Mn4SnTe2(316) surface (I4/mmm, No. 139) | r2SCAN+rVV10 | γ_surf 0.9 J/m²
GaAl(PO4)2(021) surface (C2, No. 5) | DFT-r2SCAN (remark: may be polar) | γ_surf 1.3 J/m²
Ti6N5 (C2/m), (110) surface, 12.8 Å film | BEEF-vdW (remark: doubtful: it includes the strain energy of another functional's geometry) | γ_surf 2.5 J/m²
Li6Mn2ON2S (R3m), (10-14) surface | DFT-r2SCAN | γ_surf 0.5 J/m²
Sn7Te3S10Cl8(001) surface (P1, No. 1) | r2SCAN+rVV10 | γ_surf 0.1 J/m²
Tl2ErCl5(101) surface (Pnma, No. 62) | r2SCAN+rVV10 | γ_surf 0.3 J/m²
HfPdAl(100) surface (Amm2, No. 38) | DFT-r2SCAN | γ_surf 1.8 J/m²
Ca2BiMnO6(100) surface (P-1, No. 2) | DFT-r2SCAN | γ_surf 0.8 J/m²
Cs3BiSe3(111) surface (P213, No. 198) | r2SCAN+rVV10 | γ_surf 0.3 J/m²
MgTi3Co4(01-15) surface (R-3m, No. 166) | DFT-r2SCAN | γ_surf 2.4 J/m²
magnesium monosulfide(120) surface (P4, No. 75) | DFT-r2SCAN | γ_surf 0.5 J/m²
Ba6NiAu (P-31c), (10-10) surface, 13.3 Å film | DFT-r2SCAN | γ_surf 0.4 J/m²
ZnAl2Si(311) surface (P4/mmm, No. 123) | r2SCAN+rVV10 | γ_surf 0.9 J/m²
Zr5Te4(120) surface (I4/m, No. 87) | DFT-r2SCAN | γ_surf 0.6 J/m²
ZrPtSi(001) surface (Pnma, No. 62), Pt-terminated, with Si beneath | DFT-r2SCAN | γ_surf 2.2 J/m²
LaY15Au16 (Fm-3m), (331) surface | DFT-r2SCAN | γ_surf 1.1 J/m²